Simulation summary

* CuNiV4O12 [P-1]: derived from displacements and Berry phases for the dielectric response (r²SCAN+U) lowest polar vibration 80 cm⁻¹